At the r2SCAN+rVV10 level, the V2AlC(0001)/WC(11-20) interface shows a separation work of 6.23 J m⁻², a shortest film–substrate distance of 2.26 angstrom and a work function of V2AlC minus that of WC of 0.125 eV.
At the r2SCAN+rVV10 level, the ScSb(100)/Sb2TeSe2(0001) interface (remark: this method failed a lab check: work of separation) shows a separation work of 0.36 J m⁻².
At the r2SCAN+rVV10 level, Pm-3m NiAl(110) on I41/amd YSi2(001) shows a separation work of 2.50 J m⁻², a shortest film–substrate distance of 2.28 angstrom and a work function of NiAl minus that of YSi2 of 0.35 eV.
At the r2SCAN+rVV10 level, Fm-3m Pd(100) on Fd-3m ZnAl2O4(110) (remark: this method failed a lab check: work of separation) shows a separation work of 1.47 J m⁻².
According to r2SCAN+rVV10, R-3 CaSnO3(01-12) on I-42d ZnSiAs2(101) has a separation work of 0.743 J m⁻², a shortest film–substrate distance of 1.96 angstrom and an interface dipole of -1.11 eV.
According to r2SCAN+rVV10, the MgCN2(01-12)/monoclinic BiVO4(110) interface has a separation work of 0.44 J m⁻², a shortest film–substrate distance of 2.20 angstrom and an interface dipole of 0.41 eV.
According to r2SCAN+rVV10, the Ir(100)/Rh(100) interface, fit 3 has a separation work of 6.69 J m⁻², a shortest film–substrate distance of 2.70 angstrom and a work function of Ir minus that of Rh of 0.549 eV.
According to r2SCAN+rVV10, the Pb(100)/ZnF2(100) interface (remark: this method failed a lab check: work of separation) has a separation work of 0.321 J m⁻².
At the r2SCAN+rVV10 level, Sn(100) on TaN-terminated ε-Fe2N-type Ta2N(−12−11) shows an ideal work of separation (W_sep) of 2.33 J m⁻², an equilibrium contact angle of 0 degrees and an equilibrium interfacial distance d_0 of 2.34 angstrom.
According to r2SCAN+rVV10, Sr(111) on fluorite-type CaF2(110) (remark: this method failed a lab check: a work of adhesion's change between two substrates) has an ideal work of separation (W_sep) of 0.630 J m⁻², a work of adhesion (capped at twice the metal surface energy) of 0.634 J m⁻² and an equilibrium contact angle of 61.6 degrees.
At the r2SCAN+rVV10 level, the CoSn2(110)/triclinic HfZrO4(110) [baddeleyite (110)] interface (remark: this method failed a lab check: work of separation) shows a separation work of 0.97 J m⁻².
At the r2SCAN+rVV10 level, the tetragonal PbTiO3(100)/AlGaAs2(100) [zincblende (110)] interface, fit 2 shows a separation work of 1.04 J m⁻², a shortest film–substrate distance of 1.83 angstrom and an interface dipole of -0.991 eV.
According to r2SCAN+rVV10, the BaMoO4(101)/TiO2(101) (I4_1/amd) interface has a separation work of 0.918 J m⁻², a shortest film–substrate distance of 2.22 angstrom and an interface dipole of -2.58 eV.
According to r2SCAN+rVV10, the hexagonal CdSe(11-20)/monoclinic BiVO4(010) interface has a separation work of 0.62 J m⁻², a shortest film–substrate distance of 2.30 angstrom and an interface dipole of -0.42 eV.
According to r2SCAN+rVV10, the Lu(0001)/Dy2O3(110) interface (remark: this method failed a lab check: work of separation) has a separation work of 2.02 J m⁻².
At the r2SCAN+rVV10 level, TiN(001) on lithium metasilicate-type Li2SiO3(100) (remark: this method failed a lab check: a work of adhesion's change between two substrates) shows an ideal work of separation (W_sep) of 0.58 J m⁻², a work of adhesion (capped at twice the metal surface energy) of 0.58 J m⁻² and an equilibrium contact angle of 132 degrees.
According to r2SCAN+rVV10, Ba(110) on Hf-terminated aluminium diboride-type HfB2(0001) has an ideal work of separation (W_sep) of 1.87 J m⁻², a work of adhesion (capped at twice the metal surface energy) of 0.80 J m⁻², an equilibrium contact angle of 0 degrees and an equilibrium interfacial distance d_0 of 3.17 angstrom.
At the r2SCAN+rVV10 level, the tetragonal ZrO2(101)/AlNbO4(001) interface shows a separation work of 1.71 J m⁻², a shortest film–substrate distance of 2.02 angstrom and an interface dipole of -0.14 eV.
According to r2SCAN+rVV10, the AlGaAs2(100) [zincblende (110)]/CdSiAs2(110) interface has a separation work of 1.70 J m⁻², a shortest film–substrate distance of 2.40 angstrom and an interface dipole of 0.0279 eV.
According to r2SCAN+rVV10, the Fe(110)/rhombohedral GeTe(11-20) interface (remark: this method failed a lab check: work of separation) has a separation work of 2.27 J m⁻².
At the r2SCAN+rVV10 level, the TiAl(001)/cubic TaN(100) interface shows a separation work of 3.86 J m⁻², a shortest film–substrate distance of 2.07 angstrom and a work function of TiAl minus that of TaN of 1.67 eV.
At the r2SCAN+rVV10 level, the Sc2O2S(0001)/PbS(100) interface shows a separation work of 0.45 J m⁻², a shortest film–substrate distance of 2.76 angstrom and an interface dipole of 0.26 eV.
At the r2SCAN+rVV10 level, the RbAgO(110)/Sm2O2Se(01-11) interface shows a separation work of 0.49 J m⁻², a shortest film–substrate distance of 2.47 angstrom and an interface dipole of -2.16 eV.
At the r2SCAN+rVV10 level, the NdTe(100)/SrO(100) interface (remark: this method failed a lab check: work of separation) shows a separation work of 0.60 J m⁻².
According to r2SCAN+rVV10, the InSb(111)A/hexagonal MoTe2(0001) interface has a separation work of 0.327 J m⁻² and a shortest film–substrate distance of 3.55 angstrom.
According to r2SCAN+rVV10, Pnma LaScO3(001) on Pm-3m BaZrO3(110) has a separation work of 3.12 J m⁻², a shortest film–substrate distance of 2.07 angstrom and an interface dipole of 0.0425 eV.
According to r2SCAN+rVV10, Sn(100) on ZrO2(−111) (baddeleyite type) (remark: this method failed a lab check: a work of adhesion's change between two substrates) has an ideal work of separation (W_sep) of 0.66 J m⁻², a work of adhesion (capped at twice the metal surface energy) of 0.66 J m⁻² and an equilibrium contact angle of 84 degrees.
At the r2SCAN+rVV10 level, TiAl(101) on W-terminated CuAl2-type W2B(001) (remark: this method failed its lab check) shows an ideal work of separation (W_sep) of 5.04 J m⁻², a work of adhesion (capped at twice the metal surface energy) of 4.09 J m⁻² and an equilibrium contact angle of 0 degrees.
At the r2SCAN+rVV10 level, the AgGaSe2(101)/CuInSe2(101) interface shows a separation work of 1.09 J m⁻², a shortest cross-interface distance d_min of 2.41 angstrom and an interface dipole of 0.10 eV.
According to r2SCAN+rVV10, P4/nmm HfSiS(001) on P63/mcm Hf5Si3(10-10) has a separation work of 2.44 J m⁻², a shortest film–substrate distance of 2.42 angstrom and a work function of HfSiS minus that of Hf5Si3 of 0.98 eV.
At the r2SCAN+rVV10 level, the PdTe(0001)/Pd3B(010) interface shows a separation work of 2.32 J m⁻², a shortest film–substrate distance of 2.49 angstrom and a work function of PdTe minus that of Pd3B of 0.387 eV.
According to r2SCAN+rVV10, the BaAg2(011)/Zr2InN(0001) interface has a separation work of 1.96 J m⁻², a shortest film–substrate distance of 2.82 angstrom and a work function of BaAg2 minus that of Zr2InN of -2.27 eV.